compound, theory, remark, computed Tauc gap [eV], refractive index at 633 nm
amorphous Y62Mg38 oxide, r2SCAN with HSE06's shift, a learned potential made the glass, 4.893, 1.915